| Formula | Space group | Case | Functional | κ_L [W/m·K] | Lattice thermal conductivity κ_l in the absence of isotopic disorder [W/m·K] | Phonon thermal conductivity for a grain size of 100 nm [W/m·K] | Thermal diffusivity due to phonons [mm²/s] | Constant-volume heat capacity [MJ/(m³ K)] | Heat-capacity-weighted anharmonic phonon linewidth as a percentage of frequency |
|---|---|---|---|---|---|---|---|---|---|
| orthorhombic BaP4Te2 | Pnma | absolute temperature 300 K | r2SCAN+rVV10 | 2.2 | 2.3 | 1.9 | 1.6 | 1.36 | 0.97 |